{"formula": "orthorhombic Fe5Co2Ni", "sg": "Cmm2", "case": "under uniaxial strain of -2% in the [100] direction", "xc": "GGA-PBEsol", "longest distance from Fe to its first shell of neighbours [Å]": 2.431, "mean transverse strain [%]": 0.868}